DFT results

compound  space group  system  method  result
GaInTeSe  #160  temperature: 600, bands: hse06, carriers: electrons, doping: 19  AMSET without the carriers' screening of phonons (r²SCAN's bands fitted to HSE06's, with spin-orbit coupling)  mobility of electrons at 600 K by AMSET 107 cm²/(V s); mobility of electrons at 600 K by AMSET along the second-best axis 106 cm²/(V s); share of polar phonons in the pure crystal's scattering of electrons at 600 K 87 %; rate at which polar phonons scatter electrons in the pure crystal at 600 K 54.0 per ps; mobility with 10¹⁹ electrons per cm³ at 600 K by AMSET 83 cm²/(V s); conductivity with 10¹⁹ electrons per cm³ at 600 K by AMSET 132 S/cm
Rb₂SeS₂  #36  -  AMSET without the carriers' screening of phonons (r²SCAN's bands fitted to HSE06's, with spin-orbit coupling)  mobility of electrons at 600 K by AMSET 7 cm²/(V s); peak power factor with electrons at 600 K by AMSET 4.1 μW/(cm K²); Seebeck coefficient with 10¹⁹ electrons per cm³ at 600 K by AMSET -386 μV/K; peak figure of merit with electrons at 600 K for an assumed lattice 0.21; mobility of electrons at 600 K by AMSET along the second-best axis 7 cm²/(V s); rate at which polar phonons scatter electrons in the pure crystal at 600 K 407.4 per ps